First-principles data

Compound  Symmetry  System  Functional  (+1/0) CTL above the VBM [eV]  (+1/0) CTL below the CBM [eV]
Cd<sub>5</sub>SeS<sub>4</sub>  R3m, No. 160  H<sub>i</sub> defect  hybrid DFT (HSE06)  1.69  0.02